First-principles data

[r²SCAN] RaSr2PbTe4 (space group Pmmm): unit cell volume (8 atoms) = 317.8 Å³
[r²SCAN] Sr3CaRe2N6 (space group P-3m1): unit cell volume = 227.0 Å³, number of formula units Z = 1
[PBE+D3(BJ)] InB5N6 (space group Amm2): unit cell volume = 252.3 Å³, number of atoms in the cell = 24
[r2SCAN+rVV10] KNaBeI4 (space group Pnma): unit cell volume = 1058 Å³, number of formula units Z = 4